Nb4CrSi3 (I4/mcm) by r²SCAN => average on-site force constant of Nb 216 N/m, average on-site force constant of Cr 158 N/m, average on-site force constant of Si 192 N/m
ReCr₂NiO₆ (#148) by r²SCAN+U => modulus of elasticity in shear 66 GPa, elastic modulus 170 GPa
kyawthuite (BiSbO₄) (#15), V_{Sb} by HSE06 => (2-/3-) defect level above the top of the valence band 2.03 eV, (2-/3-) defect level below the bottom of the conduction band 2.27 eV, (3-/5-) defect level above the top of the valence band 2.89 eV, (3-/5-) defect level below the bottom of the conduction band 1.41 eV
Ca4ZnO5 (I4), (100) surface, 11.0 Å film by r²SCAN => surface IP 4.2 eV
ZrSe₂ (#166) by r²SCAN+rVV10 and r²SCAN => Frohlich constant for electrons 1.17, electron polaron stabilization energy 32 meV, e⁻ polaron eff. mass 0.55 m_0, valence-band Fröhlich constant 1.03, polaron binding energy for holes 27 meV, hole-polaron mass m_pol 0.43 m_0
CoCaF₄ (#65) by r²SCAN+U => cell volume per atom 14 A^3/atom
PbK₆F₈ (#148) by r²SCAN => mean Bader atomic volume of potassium 19.0 Å^3, mean Bader atomic volume of lead 20.3 Å^3, mean Bader atomic volume of fluorine 17.4 Å^3
TlCuO (P212121) by r²SCAN+U => calculated Eg (direct) 1.38 eV, calculated SOC-corrected band gap 1.10 eV
ZnNi₄Sr₂As₃ (#115) by r²SCAN => unscreened free-carrier plasma energy ħω_p 3.78 eV, unscreened plasma energy (minimum over polarisation directions) 2.88 eV, lowest plasmon frequency 15.28 eV, plasmonic figure of merit −ε′/ε″ at 633 nm 0.45, fraction of incident sunlight absorbed by an opaque specimen 44 %, daylight transmission at 10 nm thickness 40 %
Ru₃NbSc₂ (#65), Mössbauer signal from 99Ru nuclei by r²SCAN => mean IS (vs. metallic Ru) -0.05 mm/s
AgRh₂Ca₈ (#8) by r²SCAN => modulus of elasticity in shear 10.0 GPa, elastic modulus 26.9 GPa, lateral contraction ratio ν 0.34, density 3.16 g/cc, hydrostatic bulk modulus 26.9 GPa, universal anisotropy index A^U 2.6
GaCo₄Sc₂Ge₃ (#115) by r²SCAN => magnitude of CQ(Ga) 23.3 MHz, maximum gallium nuclear quadrupole resonance (NQR) frequency 11.7 MHz